Simulation summary

At the r²SCAN+rVV10 level, CrB-type TiB (spin-unpolarized) shows a formation energy of -0.90 eV/atom. When TiB (Pnma) is measured, the formation enthalpy is -160.25 kJ/mol (298 K).
According to DFT-HSE06, K2SiO2(NH2)2 (P21/c) has an electronic permittivity of 2.52, a refractive index of 1.59, a birefringence of 0.010, a reflectance below the gap of 0.052 and an electronic polarisability of 10.0 Å³ per formula unit.